Calculated properties

Calculations on AsBrCdHg [Pmma, orthorhombic] with r2SCAN+rVV10 yield a Δa/a_0 in percent at a ΔV/V_0 of 1% of 0.10, an axial strain ε_b (%) at a volume strain of 1% of 0.07 and a Δc/c_0 in percent at a ΔV/V_0 of 1% of 0.82.

With r2SCAN+U+rVV10, we obtain for Br₆Cs₃Mo [P2₁/c, monoclinic] a distance between the nearest molybdenum and bromine atoms of 2.62 Å and a distance between the nearest cesium and bromine atoms of 3.41 Å.

Calculations on lithium hexafluoroiridate(IV) [P4₂/mnm, tetragonal] with r2SCAN yield a net magnetization of 0.11 μB/atom.

Calculations on Ce₃PuS₆Y₂ [C2/m, monoclinic] with r2SCAN yield a saturation magnetic polarisation J_s of 0.095 T and a spin polarization at the Fermi level of 13 %.

With HSE06, we obtain for Cu₂NiO₆Te [I2₁2₁2₁, orthorhombic] a theoretical smallest direct band-gap energy E_g,dir of 3.06 eV and a theoretical energy gap including spin-orbit interaction of 3.03 eV.

Calculations on C₂N₃Zr₅ [P6̄m2, hexagonal] with PBEsol yield an average volume per atom of 12.5 Å^3/atom.

With r2SCAN, we obtain for LaSc₂Zr [Pmmm, orthorhombic] a shortest Sc–Sc bond length of 3.12 Å, a distance between the nearest scandium and zirconium atoms of 3.19 Å and a distance between the nearest lanthanum and scandium atoms of 3.43 Å.

Calculations on a (101)-oriented surface of AlCo₂SbTa₂ [I4̄2d, tetragonal] (TaSb-terminated, with Co and TaAl beneath, from the bulk band edges) with r2SCAN yield a valence band maximum below the vacuum level of 4.69 eV.